First-principles data

r²SCAN+rVV10 gives K4Tc2OCl10 (space group #139) a magnetic moment of 0.0 μB/atom.
r²SCAN gives Sc3CoSn3 (space group #12) a magnetic moment of 0.0 μB/atom.
r²SCAN gives Sc6ZnGa3 (space group P21/m) a magnetic moment of 0.0 μB/atom.
r²SCAN gives NaIrB (space group #129) a magnetic moment of 0.0 μB/atom.